| Crystal | Space group | Case | Theory | Result |
|---|---|---|---|---|
| δ-germanium disulfide | - | substitutional F impurity at the S site (FS), site 16d at 0 0.25 0.01, in the growth that favours it most | r2SCAN+rVV10 with HSE06 band edges | formation energy with Fermi level at valence band top (charge +1) -0.37 eV; formation energy with Fermi level at valence band top (charge 0) 1.27 eV; formation energy with Fermi level at valence band top (charge -1) 3.29 eV |
| Ta3Ir2In3 | P-62m | - | r2SCAN | resistivity from phonons at 300 K (in the basal plane) 83.16 μΩ cm; resistivity from phonons at 300 K (along c) 72.05 μΩ cm; electron-phonon coupling constant λ 0.760; electrons' mean free path at 300 K 3.540 nm |